Q: What does r2SCAN meta-GGA give for the Ca-Ir compound CaIr2 in No. 194?
A: The ΔE_hull is 0.0 meV per atom, the crystal binding energy relative to isolated atoms is 5.99 eV atom⁻¹, the electronic density of states at the Fermi level N(EF) is 0.70 per eV per atom, the bare linear specific-heat coefficient γb is 4.92 mJ/(mol K²), the crystallographic density Dx is 13.28 g cm⁻³ and the formation energy per atom including spin-orbit coupling is -0.550 eV atom⁻¹.

Q: What does PBEsol+DMFT give for a (110)-oriented film of W-Ir-Rh compound W2IrRh (with a thickness of about 8 Å)?
A: The coefficient of the T-linear term in the electronic heat capacity is 9.312 mJ/(mol K²).

Q: What does r2SCAN, harmonic give for ordered Sc1.5Al0.5N in No. 194 (element: Al, at: M)?
A: The high-to-low edge ratio of the lowest-lying vibrational band gap at the r2SCAN level (1 if no gap opens) is 1.06, the zero-point energy (r2SCAN) is 60.1 meV per atom, the vibrational contribution to the entropy at 298 K using the r²SCAN functional is 57.3 J/(mol K), the lowest phonon frequency at the M point (r2SCAN, negative if imaginary) is 103 1/cm, the aluminum phonon band centre ωav (r2SCAN) is 182 1/cm and the mean force constant of Al (r2SCAN) is 62 N/m.

Task: estimate the PBEsol+DMFT result for tetragonal Mo2B.
Answer: coefficient of the T-linear term in the electronic heat capacity 5.301 mJ/(mol K²)
In experiments on it, the Sommerfeld coefficient is 8.52 mJ/(mol K²).

Q: What does PBEsol+DMFT give for WV3C2N2 in No. 187 (keeping the CrV3C2N2 lattice)?
A: The coefficient of the T-linear term in the electronic heat capacity is 15.816 mJ/(mol K²).

Task: estimate the r2SCAN meta-GGA result for In2Ga3P3S3 in No. 25.
Answer: Cv (T = 50 K) 69 J/(mol K), Cv (T = 100 K) 136 J/(mol K), Cv (T = 200 K) 216 J/(mol K), Cv (T = 298 K) 244 J/(mol K), Cv (T = 600 K) 266 J/(mol K) and Cv (T = 1000 K) 272 J/(mol K)

Q: What does r2SCAN meta-GGA give for Cd2SiO4 in Fddd?
A: The Cv (T = 50 K) is 28.7 J/(mol K), the Cv (T = 100 K) is 63.7 J/(mol K), the Cv (T = 200 K) is 105.7 J/(mol K), the Cv (T = 298 K) is 129.5 J/(mol K), the Cv (T = 600 K) is 158.9 J/(mol K) and the Cv (T = 1000 K) is 168.0 J/(mol K).

Q: What does r2SCAN meta-GGA give for the Ti-Al-Sn compound Ti2AlSn in No. 119?
A: The ΔE_hull is 68 meV per atom, the crystal binding energy relative to isolated atoms is 4.43 eV atom⁻¹, the electronic density of states at the Fermi level N(EF) is 0.61 per eV per atom, the bare linear specific-heat coefficient γb is 5.72 mJ/(mol K²), the crystallographic density Dx is 5.68 g cm⁻³ and the formation energy per atom including spin-orbit coupling is -0.374 eV atom⁻¹.